Calculated properties

Within DFT (r2SCAN), TiTa6Ru2 (C2/m) is found to have an intraband plasma frequency of 4.83 eV, a Fermi velocity vF (rms) of 4.97 ×10⁵ m/s, a ρλ of 11.2 ×10⁻¹⁶ Ω m², a lowest plasma frequency ωp of 4.03 eV, a largest intraband plasma frequency of 5.87 eV and a resistivity–mean free path product along the best axis of 7.39 ×10⁻¹⁶ Ω m².